DFT results

With PBEsol+DMFT, we obtain for CoRu2Ag [P4/mmm] (on the lattice of CoRu2Cu) an electronic heat capacity coefficient γ of 22.588 mJ/(mol K²).